Simulation summary

Li3Al2 (#166)
functional: DFT-PBEsol
energy of formation: -0.18 eV/atom

La2IrPd3Al4 (P-4m2)
functional: DFT-r2SCAN
permittivity at 633 nm (ε1): -5.0
permittivity at 633 nm (ε2): 16